Ba2SnBr3Cl3 (Pnma) was studied in HSEsol, where its conventional cell volume equals 1056 Å³, its number of formula units Z equals 4 and its volume per atom equals 29.34 Å³. Within DFT (r2SCAN), Sn5SSe4 (I4/mmm) is found to have a volume of the unit cell (20 atoms) of 533.3 Å³. MgTi2WN4 (P63/mmc) was studied in DFT (PBEsol), where its unit cell volume (Z = 2) equals 153.9 Å³. SnGe3Se2Te2 (R3m) was studied in rVV10, where its unit-cell volume (hexagonal axes) equals 674.2 Å³ and its number of atoms in the cell equals 24. YSc2AlN4 (R-3m) was studied in DFT (PBEsol), where its cell volume V (hexagonal axes, Z = 3) equals 269.6 Å³ and its volume per atom equals 11.23 Å³. HgCd3S4 (R3m) was studied in DFT (PBEsol), where its volume of the conventional unit cell (hexagonal axes) equals 596.7 Å³, its number of formula units Z equals 3 and its volume per atom equals 24.86 Å³. Within DFT (r2SCAN), Ag3AuZn4 (I4/mmm) is found to have a unit cell volume (Z = 2) of 248.6 Å³. Cu2InAlSe4 (I-42m) was studied in SCAN, where its unit cell volume equals 365.1 Å³ and its number of atoms in the cell equals 16. Mg5Y (C2/m) was studied in BEEF-vdW, where its volume of the unit cell (12 atoms) equals 295.8 Å³. Zn3Se2Te (P31m) was studied in DFT (r2SCAN), where its unit-cell volume (Z = 2) equals 295.5 Å³ and its volume per atom equals 24.63 Å³. anti-ReO3 copper nitride was studied in DFT (PBEsol), where its cell volume V (Z = 1) equals 53.40 Å³. LaTh2ON3 (Pnma) was studied in r2SCAN+rVV10, where its volume of the conventional unit cell equals 470.4 Å³ and its number of atoms in the cell equals 28. RbZnAlP2 (I-4m2) was studied in DFT (r2SCAN), where its volume of the conventional unit cell (10 atoms) equals 229.5 Å³ and its volume per atom equals 22.95 Å³. Within DFT (r2SCAN), PbIr2O6 (P-31m) is found to have a cell volume V (9 atoms) of 121.8 Å³ and a volume per atom of 13.53 Å³. Within DFT (r2SCAN), Pd4InAs3 (Imm2) is found to have a unit cell volume (Z = 2) of 284.5 Å³. Within r2SCAN+D3(BJ), CuCd2InSe4 (Cm) is found to have a cell volume V of 419.3 Å³ and a number of atoms in the cell of 16. Within r2SCAN+rVV10, RbAg2VSe4 (I-42m) is found to have a conventional cell volume (Z = 2) of 425.3 Å³. Ge4BiSb3Se10 (Pm) was studied in DFT (PBEsol), where its unit cell volume (18 atoms) equals 464.5 Å³ and its volume per atom equals 25.81 Å³. CaInAs (P4/nmm) was studied in DFT (PBEsol), where its volume of the conventional unit cell equals 157.3 Å³ and its number of atoms in the cell equals 6. Within DFT (PBEsol), rhodium silicide (RhSi) (Pnma) is found to have a cell volume of 107.9 Å³, a number of formula units Z of 4 and a volume per atom of 13.49 Å³. Within DFT (r2SCAN), monoclinic Pt3Si is found to have a cell volume (16 atoms) of 238.2 Å³ and a volume per atom of 14.89 Å³. Sn2GeF6 (P-1) was studied in DFT (r2SCAN), where its conventional cell volume equals 319.3 Å³, its number of formula units Z equals 2 and its volume per atom equals 17.74 Å³. NaMg14V (P-6m2) was studied in MACE-MPA-0 (machine-learned potential), where its cell volume V equals 364.9 Å³ and its number of formula units Z equals 1. Ag5Sn (R32) was studied in DFT (r2SCAN), where its cell volume V (hexagonal axes) equals 328.5 Å³ and its number of atoms in the cell equals 18. Ti3Ru2In3 (P-62m) was studied in SevenNet-0 (machine-learned potential), where its unit cell volume equals 144.2 Å³ and its number of atoms in the cell equals 8. Within r2SCAN+rVV10, Cs2OsBr2F4 (Fmmm) is found to have a unit cell volume of 853.6 Å³ and a number of formula units Z of 4. Within SevenNet-l3i5 (machine-learned potential), Sr2TaSnO6 (P4/mmm) is found to have a cell volume V of 139.9 Å³, a number of formula units Z of 1 and a volume per atom of 13.99 Å³. LiCo5O8 (F-43m) was studied in r2SCAN+U, where its unit cell volume (Z = 4) equals 513.0 Å³. PtTi (P2_13) was studied in EAM (force field), where its cell volume V (8 atoms) equals 133.0 Å³ and its volume per atom equals 16.63 Å³. CsS (Immm) was studied in DFT (r2SCAN), where its unit-cell volume equals 344.5 Å³, its number of atoms in the cell equals 8 and its volume per atom equals 43.06 Å³. Within DFT (PBEsol), Na2Li2Cl3Br (P4/mmm) is found to have a cell volume V (8 atoms) of 163.1 Å³. Within DFT (r2SCAN), Cu2Ag3Au2 (Cmmm) is found to have a unit cell volume of 220.8 Å³ and a number of atoms in the cell of 14.